First-principles data

DFT-r2SCAN run on Ca6Mg5Zn [Cmmm, No. 65] finished: colour parameter L* = 82, a* = -4, CIELAB b* = 3, CIELAB chroma C* = 5
DFT-r2SCAN run on Sc5Ni2Ru [I4/mcm] finished: colour parameter L* = 77, a* = 2, CIELAB b* = -1, CIELAB chroma C* = 3